Computed values

Q: What does r2SCAN meta-GGA give for Fe2GaGe (space group I4/mmm)?
A: The volume of the conventional unit cell (8 atoms) is 104.4 Å³.

Task: estimate the PET-MAD-S 1.6 (machine-learned potential) result for AgGa3P2Se2 (space group P-4m2).
Answer: volume of the conventional unit cell (Z = 1) 179.7 Å³

Q: What does r2SCAN meta-GGA give for zinc-blende HgSe (space group F-43m)?
A: The volume of the conventional unit cell is 236.4 Å³ and the number of formula units Z is 4.

Task: estimate the DFT (PBEsol) result for MgRu₂P (space group Cmcm).
Answer: volume of the conventional unit cell 226.0 Å³ and number of atoms in the cell 16

Task: estimate the r2SCAN meta-GGA result for Zn₂SiAs₂Se (space group I4̄m2).
Answer: volume of the conventional unit cell 262.6 Å³ and number of formula units Z 2

Task: estimate the MACE-MPA-0 (machine-learned potential) result for Co₂FeMg (space group P4/mmm).
Answer: volume of the conventional unit cell 50.90 Å³ and number of atoms in the cell 4

Q: What does HSE06 hybrid DFT give for Sr₂ScSbO₆ (space group R3̄)?
A: The volume of the conventional unit cell (hexagonal axes) is 389.2 Å³ and the number of atoms in the cell is 30.

Q: What does r²SCAN+rVV10 give for AgMg₂GaSe₄ (space group Pmn2₁)?
A: The volume of the conventional unit cell (Z = 2) is 405.3 Å³.